At the r²SCAN+rVV10 level, TlErTe2 (space group R-3m) shows a volume of the unit cell (hexagonal axes) of 401.2 Å³, a number of formula units Z of 3 and a volume per atom of 33.43 Å³.
According to DFT-r2SCAN, RaMg(CO3)2 (space group R-3m) has a volume of the unit cell (hexagonal axes) of 377.1 Å³ and a number of formula units Z of 3.
According to r²SCAN+rVV10, rubidium peroxide (Rb2O2) (space group Immm) has a volume of the unit cell of 172.2 Å³ and a number of atoms in the cell of 8.
According to DFT-r2SCAN, ScAl2Ge (space group I4/mmm) has a volume of the unit cell of 138.6 Å³, a number of formula units Z of 2 and a volume per atom of 17.33 Å³.
At the HISS level, InGa2BAs4 (space group Pm) shows a volume of the unit cell of 170.3 Å³ and a number of atoms in the cell of 8.
At the DFT-PBEsol level, CoPd3In2 (space group Cm) shows a volume of the unit cell of 376.8 Å³, a number of formula units Z of 4 and a volume per atom of 15.70 Å³.
According to SevenNet-0 (machine-learned potential), KLiTa2O6 (space group R3m) has a volume of the unit cell (hexagonal axes) of 491.6 Å³ and a number of formula units Z of 3.
According to DFT-r2SCAN, Th2SiC (space group R-3m) has a volume of the unit cell (hexagonal axes) of 278.0 Å³ and a number of atoms in the cell of 12.
At the DFT (LDA) level, In2AlGaSb4 (space group I-42m) shows a volume of the unit cell of 488.0 Å³, a number of formula units Z of 2 and a volume per atom of 30.50 Å³.
At the B3LYP level, cubic perovskite calcium titanate shows a volume of the unit cell of 58.00 Å³ and a number of formula units Z of 1.
According to PW91, zirconium nitride (ZrN) (space group F-43m) has a volume of the unit cell of 122.8 Å³, a number of formula units Z of 4 and a volume per atom of 15.36 Å³.
According to TPSS, IrIn4 (space group Im-3m) has a volume of the unit cell (Z = 2) of 245.5 Å³ and a volume per atom of 24.55 Å³.
At the SevenNet-l3i5 (machine-learned potential) level, Hf3Zr2C4N (space group R3m) shows a volume of the unit cell (hexagonal axes) of 379.9 Å³ and a number of atoms in the cell of 30.
According to SG4, Cd2Zn2S3Te (space group R3m) has a volume of the unit cell (hexagonal axes) of 573.0 Å³ and a number of atoms in the cell of 24.
At the DFT-r2SCAN level, Ca3Ni5Ga (space group P-1) shows a volume of the unit cell of 282.1 Å³ and a number of atoms in the cell of 18.
At the BEEF-vdW level, BaAl2Po4 (space group I422) shows a volume of the unit cell (14 atoms) of 561.4 Å³.